Computed values

Formula; Space group; System; Method; Volume per atom [Å3/atom]
KCu4S3; P4/mmm; -1% equibiaxial strain in (001); r2SCAN meta-GGA; 17.1
Zr4BN3; Pm-3m; -; r2SCAN meta-GGA; 12.6
BeHg2ZnTe4; P-4m2; -; r2SCAN+rVV10+SOC; 29.5
MnAuCuAl; F-43m; -; MACE-MPA-0 (machine-learned potential); 14.8